Computed values

SrPbFeTaO6 (F-43m) by OFR2 (remark: not the ground state) => total spin moment per formula unit 5.00 μB
Br$_{2}$La$_{2}$P (P$\bar{3}$m1, #164) by r²SCAN+rVV10 => total spin moment per formula unit 0.00 μB
CuNiS$_{6}$ (P2$_{1}$2$_{1}$2, #18) by r²SCAN+rVV10 => total spin moment per formula unit 0.00 μB
CCrMgSc$_{2}$ (P4/mmm, #123) by r2SCAN meta-GGA => total spin moment per formula unit 2.12 μB
thortveitite-type As$_{2}$Ca$_{2}$O$_{7}$ (C2/m, #12) by r2SCAN meta-GGA => total spin moment per formula unit 0.00 μB
KLa$_{3}$Se$_{6}$Tl$_{2}$ (P$\bar{3}$m1, #164) by r2SCAN meta-GGA => total spin moment per formula unit 0.00 μB
KNiGaF6 (P312, No. 149) by SCAN0 => total spin moment per formula unit 2.00 μB
O3-type CrNaO$_{2}$ by r²SCAN+U => total spin moment per formula unit 0.00 μB
Mn$_{2}$Ni$_{3}$Pt$_{2}$Ru$_{3}$ (P4/mmm, #123) by v2-sregTM (remark: doubtful; another spin order may be lower) => total spin moment per formula unit 8.14 μB
Ho$_{6}$O$_{12}$W (R$\bar{3}$, #148) by r2SCAN meta-GGA (remark: 4f moments left out) => total spin moment per formula unit 0.00 μB
AsHgSbSn$_{3}$ (P2$_{1}$/m, #11) by r²SCAN+rVV10 => total spin moment per formula unit 0.00 μB
CsNa2CeCl6 (R3, No. 146) by r2SCAN meta-GGA (remark: another spin order may be lower) => total spin moment per formula unit 1.0 μB
AuNiO$_{2}$ (P6$_{3}$/mmc, #194) by DFT-LDA => total spin moment per formula unit 0.50 μB
Mn2FeRuNi2Ga2 (P-4m2) by HISS (remark: another spin order may be lower) => total spin moment per formula unit 12.28 μB
B$_{2}$LuO$_{6}$Sc (R$\bar{3}$, #148) by r2SCAN meta-GGA => total spin moment per formula unit 0.00 μB
CuTe$_{2}$ (P$\bar{3}$m1, #164) by r²SCAN+rVV10 => total spin moment per formula unit 0.00 μB